Simulation summary

crystal & space group & case & method & remark & result & expt. \\
\hline
AcScGeO5 & C2/c & - & r2SCAN meta-GGA & - & me* (DOS) 0.45 mₑ; effective conduction band density of states (300 K) 7.5e+18 per cm³; energy distance from the lowest conduction band to the next 0.91 eV; effective mass (holes) 2.2 mₑ; hole DOS mass mdh 4.9 mₑ; effective density of states for holes at T = 300 K 2.7e+20 per cm³ & - \\
Ca3Pd2Pt & Cmmm & - & r2SCAN meta-GGA & - & reflectance (λ = 450 nm) 50 %; reflectance (λ = 550 nm) 68 %; reflectance (λ = 633 nm) 73 %; reflectance (λ = 650 nm) 73 % & - \\
CdAlSbSe & Pca21 & light: sun, lifetime: 1, gap: HSE06, bands: semilocal & AMSET (on r2SCAN's bands) & - & electron mobility μn in the solar cell 637.2 cm²/Vs; hole drift mobility in the PV cell 98.4 cm²/Vs & - \\
demicheleite-(Br) (BiSBr) & - & on the r2SCAN+rVV10 structure & G0W0 and the Wannier-Mott model, for the lowest exciton, which may be dark or indirect & estimated for the indirect exciton, with the direct one at 2.94 eV, and with the binding by the Wannier–Mott model & theoretical optical band gap 2.80 eV & band gap = 1.88 eV (SbSI type) \\
VCr2Mn & F-43m & - & r2SCAN meta-GGA & - & ε″ (interband, 3 eV) 19; ε″ (interband, 5 eV) 11 & - \\
Mg4Te3Se & P-4m2 & holes & r2SCAN+SOC & - & (S²σ/τ)_max at T = 300 K subject to abs(S) ≥ 100 μV/K 7.0 ×10¹⁰ W/(m K² s) & - \\
Sr2TiO3F2 & P4/nmm & F on the O site, site 4f at 0.75 0.25 0.29 & DD-RSH-CAM & further charges may be stable & (+/0) CTL above the VBM 4.66 eV; (+/0) CTL below the CBM 1.49 eV & - \\
Cs2SF4Cl2 & I4/m & - & DFT (PBEsol) & - & ε(0) 11.8 & - \\
SmRhSn & P-62m & - & r2SCAN meta-GGA & - & real part of the dielectric constant at a wavelength of 633 nm 9.1; imaginary part of the dielectric function at 633 nm 20 & - \\
NiV4S8 & C2/m & - & r2SCAN meta-GGA & - & density 3.91 g cm⁻³; E_hull (compound itself excluded from the hull) 22 meV atom⁻¹; cohesive energy (E_coh) 4.64 eV/atom & - \\
L12 TaIr3 & Pm-3m & - & r2SCAN+SOC & The undoped crystal's own electrons and holes change the coefficient by 10 μV/K or more up to 10²¹ per cm³ at 300 K, up to 10²¹ at 600 K and up to 10²¹ at 900 K, and the second set's often at heavier doping and lower temperature too. Those values, of which some even have their sign reversed, hang on the overlap, and on giving electrons and holes the same relaxation time & intrinsic conductivity normalised by the relaxation time τ at 300 K 520 ×10¹⁸ per Ω m s; intrinsic conductivity normalised by the relaxation time τ at 600 K 520 ×10¹⁸ per Ω m s; intrinsic conductivity normalised by the relaxation time τ at 900 K 520 ×10¹⁸ per Ω m s & - \\
IrSi3P2 & P1 & - & r2SCAN shifted to the HSE06 gap & - & index of refraction at 28° to the a-axis for a wavelength of 589 nm 4.15; principal refractive index at 589 nm (11° from b) 4.45; refractive index at 589 nm at 34° to the c axis 4.90 & - \\
SbN2F5 & Immm & - & r2SCAN meta-GGA & doubtful: it includes the strain energy of another functional's geometry & heat of formation -1.81 eV/atom & - \\
NbPd & P4/nmm & - & r2SCAN meta-GGA & - & density 10.00 g cm⁻³; average nearest-neighbor distance 2.704 Å; unit cell dimension a 3.311 Å; c-axis lattice parameter 6.038 Å; avg. NN distance at the Nb site (14 neighbors) 2.985 Å & - \\
Ca3InO & Pm-3m & at 4 GPa & DFT (PBEsol) & - & density of states within about 0.2 eV of the Fermi energy 0.734 states/eV per atom; Drude plasma energy ħω_p averaged over directions 3.550 eV; orientation-averaged ρλ product 15.44 10⁻¹⁶ Ω m² & - \\
AgCu4Sn & F-43m & - & DFT (PBEsol) & - & density of states within about 0.2 eV of the Fermi energy 0.386 states/eV per atom & - \\